At the r2SCAN meta-GGA level, KScW₂O₈ [C2/c] shows a hull distance of 0.0 meV per atom, an atomisation energy per atom of 6.34 eV/atom, a density of 6.49 g/cm3 and a ΔHf (incl. SOC) of -2.706 eV/atom. At the r2SCAN meta-GGA level, MgIr2Si [Cmcm] shows a R at λ = 450 nm of 48 %, a R at λ = 550 nm of 46 %, a R at λ = 633 nm of 42 % and a R at λ = 650 nm of 45 %. According to r2SCAN+U, Li₂Mn(SO₄)₂ [P2₁/c] has a ratio of bulk modulus to shear modulus of 1.84, a longitudinal wave velocity of 5.50 km s⁻¹, a S-wave velocity VS of 3.09 km s⁻¹, an average sound velocity of 3.44 km s⁻¹, a Debye temperature of 445 K and a minimum lattice thermal conductivity of 1.2 W/mK. At the r2SCAN meta-GGA level, LiMnPaS₄ [Imma] shows a hole effective mass along the a axis of 0.68 m_e, a m*h,b of 2.9 m_e and a hole eff. mass (c direction) of 15 m_e. According to r2SCAN+rVV10, Cu(111) bonded to ReB₂(10−10) (rhenium diboride type) has a work of separation W_sep of 3.89 J/m², a work of adhesion (limited to the metal's work of cohesion) of 3.71 J/m², an equilibrium wetting angle θeq of 0 degrees and an interface distance d_int of 1.88 Å. According to AM05, gamma''-NbNi₃ (+1.5% (001) biaxial strain) has a D(E) averaged from about 0.2 eV below to about 0.2 eV above EF of 0.443 states/eV per atom and an average electron speed at the Fermi level of 3.890 10⁵ m/s. At the r2SCAN meta-GGA level, CuZn₂GaSe₄ [R3m] shows a DOS(EF) of 0.25 per eV per atom. According to r2SCAN+SOC, electron transport in SbTeSe [C2/m] (remark: The undoped crystal's own electrons and holes change the coefficient by 10 μV/K or more up to 10¹⁹ per cm³ at 300 K, up to 10²⁰ at 600 K and up to 10²⁰ at 900 K, and the second set's often at heavier doping and lower temperature too. Those values, of which some even have their sign reversed, hang on the overlap, and on giving electrons and holes the same relaxation time. r2SCAN can close a real gap. HSE06 gives these bands a gap of 0.21 eV) has a max. power factor/τ (T = 300 K) of 12 ×10¹⁰ W/(m K² s), a max. power factor/τ (T = 600 K) of 35 ×10¹⁰ W/(m K² s) and a max. power factor/τ (T = 900 K) of 57 ×10¹⁰ W/(m K² s). At the r2SCAN+SOC level, Cs₃As [P6₃cm] shows a spin splitting of the valence band of 0.00 meV and a spin splitting of the conduction band of 0.00 meV. According to r2SCAN+rVV10, the (001) surface plane of BaSrTiSe₄ [P2₁/m] (outermost layer Ba, subsurface Se) has an E_surf of 0.52 J/m². At the DFT (PBEsol) level, the (11-20) surface plane of PtReN₂ [P6₃/mmc] shows a work function φ of 4.55 eV. At the r2SCAN+rVV10 level, a LaMg₃(100)/Ga(001) stack shows a work of separation W_sep of 2.04 J/m², a shortest nearest-neighbour distance across the interface of 2.80 Å and a ΔΦ (LaMg₃ relative to Ga) of -1.03 eV. At the r2SCAN meta-GGA level, AsHS₂ [Pna2₁] shows a G of 4 GPa and an elastic modulus (E) of 11 GPa. According to r2SCAN meta-GGA, the point defect Ni_Ir in TiIrCuAl [F-43m] (1 out of 8) has a substitution energy of 0.95 eV. At the r2SCAN meta-GGA level, Ce₃In [Pm-3m] shows an Im ε_inter at ħω = 0.5 eV of 65, an Im ε_inter at ħω = 0.75 eV of 60, an Im ε_inter at ħω = 1 eV of 64, an Im ε_inter at ħω = 1.25 eV of 45, an Im ε_inter at ħω = 1.5 eV of 33 and an Im ε_inter at ħω = 2 eV of 25. According to r2SCAN+U, the (14-50) surface plane of MnFe₂O₄ [R-3] (remark: may be polar) has an E_surf of 1.04 J/m². According to DFT (PBEsol), the neutral point defect Vac_Nb in TiNbCSn [P-3m1] (32-atom host supercell) has a D(E) averaged from about 0.4 eV below to about 0.4 eV above EF of 0.484 states/eV per atom. According to r2SCAN meta-GGA, HfP₂S₆ [P4₂/m] (at T = 300 K) has a size of cubic forces relative to harmonic forces in per cent for classical thermal motion of 15, a percentage contribution of four-phonon processes to the scattering of heat-carrying phonons of 10 and a percentage of lattice thermal conductivity from wave-like tunnelling of 10. According to DFT-LDA, ordered Cd₀.₈Hg₀.₂S [I-4m2] has a hole effective mass (harmonic mean over directions) of 0.218 m_e. At the r2SCAN meta-GGA level, Nd₂Fe₁₅Co₂ [R-3m] shows a μ_Nd (excl. 4f moments) of -0.36 μ_B and a μ_Co (excl. 4f moments) of 2.05 μ_B. At the PET-OMat-S+D3(BJ) (machine-learned potential) level, cuprite Cu₂O (+1.5% [110]/[001] shear strain) shows a lowest optical-branch frequency at the BZ center (negative for an imaginary mode) of 45.70 1/cm. According to r2SCAN+rVV10, R-3m Ba3Nb2O8(0001) on Fm-3m PbS(100) has a work of separation W_sep of 0.51 J/m², a shortest nearest-neighbour distance across the interface of 2.39 Å and an interfacial dipole of -2.17 eV. At the r2SCAN meta-GGA level, Zr₅Sn₃B [P6₃/mcm] shows a mean onsite force constant of the zirconium atoms of 158 N/m, a mean onsite force constant of the tin atoms of 141 N/m and a mean onsite force constant of the boron atoms of 142 N/m. According to r2SCAN meta-GGA, Rb₃PbHg₂F₉ [P-3m1] has a me* in the ab plane of 0.48 m_e and an electron effective mass along [001] of 0.34 m_e. At the r2SCAN meta-GGA level, Ca2CuSi3 [Fmmm] shows a mean energy for a set of vacant lattice sites of 2.11 eV. At the r2SCAN with HSE06 band edges level, the point defect Liᵢ in ZrF₄ [P2₁/c] (remark: further charges may be stable) shows an E_ZPL (hole capture, initial charge 0) of 6.52 eV, a reorganization energy for hole capture by the q = 0 defect of 1.35 eV, a ⟨ħω⟩ (h⁺ capture, initial q = 0) of 70 meV, a S (Huang–Rhys, lower bound) for h⁺ capture at q = 0 of 19.2, a classical energy barrier for hole capture by multiphonon emission at charge 0 of 4.98 eV and an emission peak energy for radiative hole capture in charge state 0 of 5.18 eV. At the r2SCAN+U level, Na₂CuFeF₇ [Cc] shows an enthalpy of formation of -2.58 eV/atom. According to r2SCAN meta-GGA, PtPd₃Ge₄ [Pm] has a D(E) averaged from about 0.2 eV below to about 0.2 eV above EF of 0.260 states/eV per atom. At the r2SCAN meta-GGA level, Ba₂Au₅Ga₃ [P-4m2] shows a ρλ along the worst axis of 49.5 ×10⁻¹⁶ Ω m². According to r2SCAN+rVV10, TaW₂Se₂S₄ [P3m1] has a plasma energy of 1.38 eV, an rms Fermi velocity ⟨v_F²⟩^(1/2) of 3.36 ×10⁵ m/s, a product of resistivity and mean free path of 88.4 ×10⁻¹⁶ Ω m², a minimum unscreened plasma frequency of 0.12 eV, a ħω_p (max) of 1.69 eV and a product of resistivity and electron mean free path along the most favourable axis of 59.2 ×10⁻¹⁶ Ω m². According to r2SCAN with HSE06 band edges, the point defect Ti_Ta in Sr₂InTaO₆ [I4/m] (remark: further charges may be stable; The perfect crystal gains by a distortion that a defect or a carrier set off in another calculation, so it is probably unstable at 0 K, and these numbers are for the undistorted form) has a zero-phonon transition energy for electron capture by the q = 0 defect of 4.71 eV, a relaxation energy for electron capture in charge state 0 of 1.04 eV, a mean energy of the phonons coupled to electron capture by a center of charge 0 of 54 meV, a lower bound to the Huang-Rhys S factor for electron capture at a centre in charge state 0 of 19.3, a classical barrier for nonradiative electron capture in the 0 charge state of 3.22 eV and a PL band maximum ħω_max for radiative capture of a CBM electron in charge state 0 of 3.67 eV. According to r2SCAN meta-GGA, Ni₂CoSb [P4/mmm] has an avg. spin mag. moment per Co (own + induced) of 1.95 μ_B.